Computed values

compound, space group, theory, energy above hull [meV/atom], density [g/cm³]
MnGe(BO3)2, R-3, r2SCAN+U, 0.0, 4.42